Compound  Space group  System  Functional  Remark  Result  measured
AgSb3  R-3m  (10-10) surface, 12.1 Å film  r2SCAN  -  mean NN distance 2.780 Å; geometric slab thickness excluding atomic radii 11.07 Å; minimum atomic pair distance r_min 2.676 Å  -
Co3Ga2Ge2  Immm  -  r2SCAN  -  logarithmic derivative of the magnetic moment with respect to volume 2.03; K 152 GPa  -
K4GaCl5  I4/m  -  r2SCAN+rVV10  -  volume 29.6 Å³ per atom  -
amorphous Ta0.58Y0.37Hf0.05O2.105  -  -  r2SCAN+rVV10  a learned potential made the glass  density (d) 7.166 g/cc; modulus of elasticity 97.463 GPa; average cation coordination number 6.160; average bond length 2.118 Å; formation energy relative to the pure elements -3.380 eV atom⁻¹  -
VRh2Ir8  C2/m  -  r2SCAN  -  mean atoms-in-molecules (AIM) charge on V 1.39 e; mean atoms-in-molecules (AIM) charge on Rh 0.09 e; mean atoms-in-molecules (AIM) charge on Ir -0.20 e  -
Pb (111)/BaF2 (111) interface  -  -  r2SCAN+rVV10  this method failed a lab check: a work of adhesion's change between two substrates  ideal work of separation (W_sep) 0.28 J m⁻²; W_adh (upper limit 2 × metal surface energy) 0.28 J m⁻²; θ_c 113 °  -
Ba2AlBi2  Ibam  -  r2SCAN+rVV10  -  Ba 5d PDOS at E_F (states/eV/Ba atom) 0.67; Al 3p PDOS at E_F (states/eV/Al atom) 0.14; Bi 6s PDOS at E_F (states/eV/Bi atom) 0.015; Bi 6p PDOS at E_F (states/eV/Bi atom) 0.25  -
Ta4W3Ru  Pmmm  -  r2SCAN  -  imaginary part of the interband dielectric function at 3 eV 18; imaginary part of the interband dielectric function at 5 eV 18  -
amorphous Si0.75Y0.25OxNy (N/(N+O) = 0.15)  -  -  a learned potential  -  mass per unit volume 3.136 g/cc; total atomic number density 73.358 atoms/nm³; average cation coordination number 4.588  -
monolayer WSSe (Se side down) on Sn(100)  -  -  r2SCAN+rVV10  -  work per unit area to rigidly separate the interface 0.391 J m⁻²; interlayer distance 3.46 Å; work function Φ of the contact 4.21 eV; change in E_vac after adding the 2D layer 0.824 eV  -
Mg2SeS  R-3m  holes  r2SCAN with spin–orbit coupling  -  maximum S²σ/τ at 600 K for abs(S) ≥ 100 μV/K 19 ×10¹⁰ W/(m K² s)  -
Ba2FePtO6  Fm-3m  -  r2SCAN+U  -  C11 255 GPa; C12 116 GPa; C44 96.3 GPa  -
ZnIn2CrF6  I4/mmm  -  r2SCAN+U  -  size of the In NMR quadrupolar coupling C_Q 26.3 MHz; position of the highest-frequency peak in the indium NQR spectrum 4.39 MHz; principal EFG component V_zz at the Cr site -3.73 ×10²¹ V/m²; η of the EFG at Cr 0.00; size of the Cr NMR quadrupolar coupling C_Q 13.5 MHz; position of the highest-frequency peak in the chromium NQR spectrum 6.76 MHz  -
Y3Ti3O8Se2  P21/m  -  r2SCAN+U  -  convex hull distance ΔE_hull 0.0 meV per atom; theoretical density 5.02 g/cc  -
FeCoPd4Si10  C2/m  -  HSE06  doubtful: it includes the strain energy of another functional's geometry  ΔE_f -0.05 eV atom⁻¹  -
tribarium diantimonide (Ba3Sb2)  Pnma  -  r2SCAN+rVV10  -  theoretical density 5.02 g/cc; decomposition energy (negative if stable) -18 meV per atom; cohesive energy per atom 3.75 eV atom⁻¹  -
MnCo2Sn  Fm-3m  +3% biaxial strain in the (001) plane, other dimensions held  r2SCAN  -  D(E) averaged from about 0.2 eV below to about 0.2 eV above E_F 0.639 states/eV per atom; Fermi-surface average of v_F 3.787 10⁵ m/s; spin polarization around the Fermi energy -20.01 %; largest on-site spin moment 3.586 Bohr magnetons; total energy per atom referenced to zero strain 25.47 meV per atom; mean biaxial stress (tension positive) 9.505 GPa  unstrained MnCo2Sn (L2_1, Fm-3m): ordered moment = 3.6 μB (for Mn)
BiTa7O19  P-6c2  substitutional tin impurity at the bismuth site (SnBi)  r2SCAN with HSE06 band edges  -  (+/-) thermodynamic transition level above the valence band edge 2.46 eV; (+/-) thermodynamic transition level below the conduction band edge 1.96 eV  -
Ta4AuAlC2  P-6m2  -  r2SCAN  -  spectral width of the indefinite-permittivity range 0.00 eV; ⟨ε_2^inter⟩ (800–2500 nm) 37  -
Be4IrGa  F-43m  -  r2SCAN  -  ΔE_f -0.45 eV atom⁻¹  -
CsK4Ag3F12  Im-3  -  r2SCAN  -  magnetic polarization J 0.061 T; spin polarization at E_F 100 %  -
C10H20O3S2  P-1  -  r2SCAN+rVV10  -  shortest C–H bond length 1.09 Å; shortest C–O bond length 1.42 Å; shortest C–S bond length 1.81 Å  -
Mg2VO3(PO4)  Cm  -  r2SCAN  -  convex hull distance ΔE_hull 8 meV per atom; cohesive energy per atom 5.62 eV atom⁻¹; theoretical density 3.24 g/cc  -
Ba4MgPu3O12  C2/m  -  r2SCAN+U  -  ΔE_f -3.20 eV atom⁻¹  -
Cu2MnIn  Fm-3m  -  r2SCAN  -  imaginary part of the interband dielectric function at 0.5 eV 15; imaginary part of the interband dielectric function at 0.75 eV 7.9; imaginary part of the interband dielectric function at 1 eV 6.0; imaginary part of the interband dielectric function at 1.25 eV 7.9; imaginary part of the interband dielectric function at 1.5 eV 22; imaginary part of the interband dielectric function at 2 eV 5.6  -
magnesium orthoborate (Mg3(BO3)2)  Pnnm  -  GW (G0W0@r2SCAN)  -  calculated band-gap energy 8.93 eV  -
indium tellurate (In2TeO6)  P321  -  HSE06  -  calculated smallest direct gap 3.09 eV; calculated electronic band gap E_g with SOC included 3.09 eV; calculated smallest same-k valence-to-conduction gap with SOC 3.09 eV  -
Li5Ni3Sn2O10  P-1  -  r2SCAN+U  -  principal EFG component V_zz at the Sn site -5.34 ×10²¹ V/m²; η of the EFG at Sn 0.95  -
BaSr3H4N4  Imm2  -  rev-vdW-DF2  -  calculated lowest direct band-gap energy E_dir 1.056 eV  -
(1 1 -1) MgNbF6 surface  C2/m  outermost layer half a layer of F, subsurface F  r2SCAN  -  sphere-integrated magnetisation of the outermost niobium atoms 0.43 Bohr magnetons  -
Pt2CuAl  Pmmm  -  r2SCAN  -  volume 13.7 Å³ per atom  -
ScMgGa4  Immm  -  r2SCAN  -  imaginary part of the interband dielectric function at 3 eV 23; imaginary part of the interband dielectric function at 5 eV 7.4  -